Computed values

1. monoclinic O<sub>2</sub>Zr, substitutional titanium impurity at the zirconium site neighboring fluorine at an interstitial site: HSE06 (remark: Ti_Zr–F_i(+1) can rearrange into a lower defect; Ti_Zr–F_i(+1) is lower with its parts further apart; the host may rearrange around Ti_Zr–F_i(+1); a lower state of Ti_Zr–F_i(+1) may be missing; Ti_Zr–F_i can rearrange into a lower defect; shallow levels aren't counted) most positive stable net charge 1 e
2. ordered Hf<sub>0.5</sub>Zr<sub>0.5</sub>O<sub>2</sub> (Pc), substitutional gallium impurity at the hafnium site neighboring a substitutional tungsten impurity at the hafnium site, alloy in an ordered configuration: HSE06 (remark: a level of Ga_Hf–W_Hf may be missing; shallow levels aren't counted) most positive stable net charge 2 e
3. 4H-CSi (P6<sub>3</sub>mc), substitutional aluminum impurity at the silicon site neighboring a substitutional aluminum impurity at the silicon site: HSE06 (remark: shallow levels aren't counted) most positive stable net charge 0 e, min. stable charge state -2 e
4. zinc-blende AsGa (F-43m), substitutional zinc impurity at the gallium site neighboring a substitutional zinc impurity at the gallium site: HSE06 (remark: shallow levels aren't counted) most positive stable net charge -1 e, min. stable charge state -2 e
5. anatase TiO2 (I41/amd), vacancy of O next to a vacancy of Ti: HSE06 (remark: the host may rearrange around v_O–v_Ti(+2); a lower state of v_O–v_Ti(+2) may be missing; shallow levels aren't counted) most positive stable net charge 2 e
6. tungstenite (S<sub>2</sub>W) (P6<sub>3</sub>/mmc), substitutional oxygen impurity at the sulfur site neighboring a tungsten vacancy: HSE06 (remark: shallow levels aren't counted) most positive stable net charge 0 e
7. 2H-Se<sub>2</sub>W (P6<sub>3</sub>/mmc), substitutional chlorine impurity at the selenium site: HSE06 (remark: shallow levels aren't counted) most positive stable net charge 1 e, min. stable charge state 0 e